According to r2SCAN+U+rVV10, CuTcCl6 (C2/m) has a calculated band gap of 0.4 eV.